First-principles data

r²SCAN+rVV10 run on MgHgZn2Se4(001) in I-42m, outermost layer a half-occupied layer of Zn, subsurface 2 Se finished: directionally averaged tensile surface stress = -0.2 N/m
DFT-r2SCAN run on Nb6GaGe in Pm-3 finished: optical absorption per unit volume of a small spherical particle in water between 400 and 700 nm = 11 μm²/μm³, optical absorption per unit volume of a small spherical particle in water between 700 and 1350 nm = 4.4 μm²/μm³
DFT-r2SCAN run on NiVF6 in R-3 (remark: not the ground state; doubtful: the run may have ended in a false, metastable or unconverged electronic or spin state) finished: E_f = -2.79 eV/atom
r²SCAN+rVV10 run on In3Ga9O17 in P6_3/mmc finished: E_f = -1.98 eV/atom
DFT-r2SCAN run on X2-Er2SiO5 in C2/c finished: 1D u_rms(Er) at 0 K = 0.030 Å, 1D u_rms(Si) at 0 K = 0.039 Å, 1D u_rms(O) at 0 K = 0.056 Å
HSE06 + SOC run on Y3GaO6 in Cmc2_1, n-type carriers finished: absolute Seebeck coefficient S(T = 600 K) at doping level N = 1e+18 cm⁻³ = -486 uV/K, absolute Seebeck coefficient S(T = 600 K) at doping level N = 1e+19 cm⁻³ = -290 uV/K, absolute Seebeck coefficient S(T = 600 K) at doping level N = 1e+20 cm⁻³ = -119 uV/K
DFT-PBEsol run on beta-cristobalite SiO2 in I-42d, under +4.5% shear between [110] and [001] finished: lowest ω_opt(Γ) (< 0 if imaginary) = 118.1 cm-1
DFT-r2SCAN run on Pd4GeSe8 in R-3m finished: unscreened Drude plasma frequency ħω_p = 3.26 eV, lowest plasmon excitation energy = 18.64 eV, −ε′/ε″ (633 nm) = 0.17, solar absorptance at zero transmittance = 44 %, fraction of daylight transmitted by a 10-nm-thick film = 24 %, hyperbolic bandwidth = 0.00 eV
G₀W₀@r²SCAN (with r²SCAN's spin-orbit coupling added) run on wurtz-stannite AgCd2GaS4 finished: theoretical E_g,dir − E_g (G0W0+SOC) = 0.00 eV
DFT-r2SCAN run on Mn2Pd7Au3 in Fmmm, V_Mn^{0} center, manganese-rich environment finished: unrelaxed formation energy E_f = 2.52 eV, net magnetic moment change Δμ = 5.1 Bohr magnetons
DFT-PBEsol run on Hg4SrBiAs in R-3m, superlattice with a 2 + 2 repeat finished: mean density of states in a window of roughly ±0.4 eV centred on E_F = 0.335 states/eV per atom
DFT-r2SCAN run on PtIn in P6_3/mmc finished: DOS at the Fermi level = 0.30 per eV per atom